DFT results

| crystal | symmetry | theory | unit-cell volume [Å³] | number of formula units Z |
|---|---|---|---|---|
| Nb4GeSiC2 | P-6m2 | r2SCAN meta-GGA | 113.1 | 1 |